Computed values

FeGeO3 clinopyroxene, at T = 600 K; r²SCAN+U; lattice thermal conductivity along the a axis within a single 100 nm grain 2.8 W/mK; single-grain lattice thermal conductivity κ_l (b axis, 100 nm grain) 2.4 W/mK; single-grain lattice thermal conductivity κ_l (c axis, 100 nm grain) 3.6 W/mK
orthorhombic CsN2H5 [Pnma]; r2SCAN; energy above the ground-state hull 15 meV per atom; atomization energy per atom 3.12 eV per atom; mass density 2.84 g/cm3
orthorhombic AgLi2NaS2 [Ibam]; r²SCAN shifted to the HSE06 gap; refractive index along the a axis at 589 nm 2.18; real part of the refractive index for E ∥ b at 589 nm 2.23; c-axis refractive index at 589 nm 2.18
Sr3Pd [Cmcm]; r²SCAN+rVV10; worst-axis resistivity scaling figure of merit ρ_0 × λ 75.1 ×10⁻¹⁶ Ω m²
C20H10Cl2N2O2 [P-1]; r²SCAN+rVV10 shifted to the HSE06 gap; static index of refraction (electronic only) 2.09; high-frequency dielectric constant ε_∞ 4.38; index of refraction n for 589 nm light 2.77; optical birefringence (λ → ∞) 0.866; birefringence value (Δn) at λ = 589 nm 2.031; photon energy hν at the 1 per micron onset of direct absorption 2.02 eV
CsRbGeCl4 [I4mm], +1% uniaxial strain along [110]; LDA; frequency of the lowest Γ-point optical mode (negative values denote imaginary frequencies) 42.16 1/cm
orthorhombic antiperovskite Sr3SiO; r²SCAN+SOC (remark: The undoped crystal's own electrons and holes change the coefficient by 10 μV/K or more up to 10¹⁸ per cm³ at 600 K and up to 10¹⁹ at 900 K, and the second set's often at heavier doping and lower temperature too. Those values hang on the gap, and on giving electrons and holes the same relaxation time. r2SCAN usually makes a gap too narrow. HSE06 gives these bands a gap of 0.71 eV); intrinsic Seebeck coefficient at 300 K with DOS scattering -431 μV K⁻¹; intrinsic Seebeck coefficient at 600 K with DOS scattering -195 μV K⁻¹; intrinsic Seebeck coefficient at 900 K with DOS scattering -131 μV K⁻¹
monoclinic GaAlIn2S4 [Cm], ε_biax = -0.5% in the (010) plane; r2SCAN; frequency of the lowest Γ-point optical mode (negative values denote imaginary frequencies) 32.77 1/cm; ⟨ε_∞⟩ 7.920; static refractive index n(0) averaged over directions 2.814
Y2AsSe [R-3m], spin-orbit: if heavy; r2SCAN; lowest principal value of ρ_e-ph at 300 K from r2SCAN with any correction for spin-orbit interaction 17.46 μΩ cm; resistivity along the most resistive direction divided by that along the least resistive (r²SCAN, any spin-orbit correction included) 1.15; electrical resistivity due to phonon scattering at 77 K in the Ziman approximation, using r2SCAN with any correction for spin-orbit interaction 2.82 μΩ cm; temperature coefficient of the phonon-limited resistivity at 300 K (r2SCAN, with any spin-orbit correction) 0.360 % per K; electron Drude lifetime τ_D at T = 300 K from r2SCAN, with spin–orbit correction if any 11.5 fs; r2SCAN plasma energy including any spin-orbit correction 4.83 eV
V5Ni [P2/m], +1.5% biaxial strain in the (001) plane; MEAM (force field); frequency of the lowest Γ-point optical mode (negative values denote imaginary frequencies) 111.7 1/cm
orthorhombic Zn2RbSbH2 [Cmcm]; r2SCAN; effective mass of electrons 0.49 m_0
cubic Zn4NbTi [F-43m]; MS2; density of states within about 0.4 eV of the Fermi energy 0.966 states/eV per atom
Cr2Au5Si [Pbam]; PBEsol (remark: not the ground state); E_f 0.10 eV per atom
Ta2WMoP4 [Pmm2]; MACE-MPA-0 (machine-learned potential) (remark: without LO-TO splitting); top zone-centre optical mode 289 1/cm
cubic MgY6Te8 [Fm-3m]; r²SCAN+rVV10; average net Bader charge per Y atom 1.71 e; average net Bader charge per Mg atom 1.64 e; average net Bader charge per Te atom -1.49 e
monoclinic CoPbRb2F6 [C2/m]; r²SCAN+U; E(VB) − E(VB−1) in the spin channel of the valence-band maximum 0.01 eV
orthorhombic Al2ScN3 [Cmc21]; PBEsol; V/N 11.4 Å^3/atom
monoclinic C10F8 [P21/c], +1.6% [010] uniaxial strain; PET-OMat-S+D3(BJ) (machine-learned potential); total energy per atom referenced to zero strain 0.018 meV per atom; tension-positive uniaxial stress 0.045 GPa
orthorhombic Ba5Si2N6 [P212121], (001) slab, Ba termination above BaN, from the bulk band edges; HSE06 (remark: The ionisation energy lies outside the usual range, so it may be wrong); surface EA -0.91 eV
tetragonal VTaTi2N2 [P4mm], ε_biax = -0.5% in the (100) plane; PBEsol+DMFT; largest long-lived d-shell local moment in the paramagnetic state 0.222 μ_B; max. d-shell μ_inst 1.827 μ_B; mass enhancement factor 1.211
trigonal AcNiLiF6 [P312]; r²SCAN+U; N_V (300 K) 1.4e+21 cm⁻³; E(VB) − E(VB−1) in the spin channel of the valence-band maximum 0.00 eV; E_VBM − E_VBM(opposite spin) 0.15 eV
hexagonal AlIrLu [P-62m]; PET-OMat-S (machine-learned potential); V/N 18.5 Å^3/atom
Ta3Te [Pm-3n]; HSEsol+SOC; computed energy gap 0.00 eV
rhombohedral RuLaBa2O6 [R-3], neutral vacancy on the O sublattice (V(O)), relative to the pure elements, supercell of 30 atoms; HSE06 (remark: not the ground state; doubtful: it includes the strain energy of another functional's geometry); formation enthalpy 3.88 eV